Ti2Ru3Sn [P4/mmm] by DFT-r2SCAN -> unscreened plasma energy of free electrons 2.48 eV, least unscreened plasma energy over polarisations 0.90 eV, lowest plasmon 14.76 eV, sunlight absorbed by an opaque piece 45 %, daylight through a 10 nm film 14 %, width of hyperbolic range 0.00 eV